Computed values

* tetragonal TlBCl4 in P-42_1c: HSE06 calculated smallest valence-to-conduction band separation at the same k-point 5.77 eV, calculated SOC-corrected band gap 5.29 eV, calculated lowest direct energy gap with spin–orbit effects 5.31 eV
* monoclinic ZrCs2Ge2O7 in C2/c: r2SCAN calculated smallest valence-to-conduction band separation at the same k-point 4.68 eV
* monoclinic Cs2PO4 in P2_1/m: HSE06 calculated smallest valence-to-conduction band separation at the same k-point 1.30 eV
* ZnGa4Se5 in P3m1: HSE06+D3 calculated smallest valence-to-conduction band separation at the same k-point 1.46 eV, calculated SOC-corrected band gap 1.44 eV, mass per unit volume 5.26 g/cm3, E_hull (compound itself excluded from the hull) 45 meV/atom
* rhombohedral Ga4HgAs4Se in R3m: GW (G0W0 from r2SCAN) calculated smallest valence-to-conduction band separation at the same k-point 0.99 eV, QP renormalization factor Z_VBM 0.75, quasiparticle weight at the conduction band minimum 0.77, calculated SOC-corrected band gap 0.88 eV, calculated lowest direct energy gap with spin–orbit effects 0.88 eV
* orthorhombic Al2Ga2Ru4Si3 in Pcca: HSE06 calculated smallest valence-to-conduction band separation at the same k-point 0.79 eV
* rhombohedral Pu3PtNa3S8 in R-3m: HSE06 calculated smallest valence-to-conduction band separation at the same k-point 1.63 eV
* triclinic AuPdAg2Cl6 in P1: HSE06 calculated smallest valence-to-conduction band separation at the same k-point 1.44 eV, calculated SOC-corrected band gap 1.40 eV